Computed values

Compound  Space group  System  Theory  Maximum power factor divided by relaxation time at room temperature [×10¹⁰ W/(m K² s)]  Maximum power factor divided by relaxation time at 600 K [×10¹⁰ W/(m K² s)]  Maximum power factor divided by relaxation time at 900 K [×10¹⁰ W/(m K² s)]
tetragonal RbCaAs (rubidium calcium arsenide)  P4/nmm  valence-band holes  HSE06+SOC  23  26  26